First-principles data

CuGeO3 [C2/m]
functional: r²SCAN+U
shear elastic modulus: 37 GPa
Young's modulus: 93 GPa

ThCuPO [P4/nmm]
functional: r²SCAN+rVV10
shear elastic modulus: 83 GPa
Young's modulus: 211 GPa